DFT results

formula  space group  case  theory  calculated Eg [eV]  experimental value
CuAlTe2  R3m  +4.5% uniaxial strain along [1-100]  rev-vdW-DF2  0.00  unstrained CuAlTe2 (I-42d): band gap 2.06 eV (approximate)